Al2SnO5 [Cmcm]; DFT-r2SCAN; relative change in cell parameter a (%) for a relative volume change of 1% 0.27; percentage b-axis strain at 1% volumetric strain 0.31; percentage change in lattice constant c for a volume change of 1% 0.41
As2Rb2Si [Ibam]; r²SCAN+rVV10; relative change in cell parameter a (%) for a relative volume change of 1% 0.44; percentage b-axis strain at 1% volumetric strain 0.35; percentage change in lattice constant c for a volume change of 1% 0.21
CoGe2Y [Cmcm]; DFT-r2SCAN; relative change in cell parameter a (%) for a relative volume change of 1% 0.44; percentage b-axis strain at 1% volumetric strain 0.25; percentage change in lattice constant c for a volume change of 1% 0.31
trigonal elemental selenium [P3121]; r²SCAN+rVV10; relative change in cell parameter a (%) for a relative volume change of 1% 0.54; percentage change in lattice constant c for a volume change of 1% -0.09